Q: What does DFT (LDA) give for tetragonal CdCu$_2$Se$_4$Si [I-42m]?
A: The elastic constant C13 is 62.80 GPa, the elastic constant C33 is 93.39 GPa, the elastic constant C44 is 37.78 GPa, the Poisson's ratio (Hill average) is 0.336, the longitudinal speed of sound in a polycrystal is 4.462 km/s and the transverse speed of sound in a polycrystal is 2.220 km/s.

Q: What does DFT-PBEsol give for tetragonal aluminum iron nickel carbide (AlFeNi$_2$C) [P4/mmm]?
A: The elastic constant C13 is 104.0 GPa, the elastic constant C33 is 416.6 GPa, the elastic constant C44 is 75.91 GPa, the largest spin moment on one atom is 0.709 μB, the Poisson's ratio (Hill average) is 0.306 and the longitudinal speed of sound in a polycrystal is 7.103 km/s.